- HgTeCl (space group P-1), isolated sheet, 2 layers: rVV10 cleavage energy 0.45 J/m^2
- ZrSnS3Se (space group Cm), sheet, 2 layers: r2SCAN+D3(BJ) cleavage energy 0.32 J/m^2
- ordered SnS$_{1.5}$Te$_{0.5}$ (space group C2/m), isolated sheet, 1 layer: rVV10 cleavage energy 0.37 J/m^2